{"formula": "Ni₂BiS(001) slab", "sg": "Pmma, No. 51", "xc": "RPA, on RPBE's structures", "CO adsorption energy (RPA) [eV]": -0.06}
{"formula": "ZrTiNi₂(001) slab", "sg": "Amm2, No. 38", "xc": "RPA, on RPBE's structures", "CO adsorption energy (RPA) [eV]": -1.83}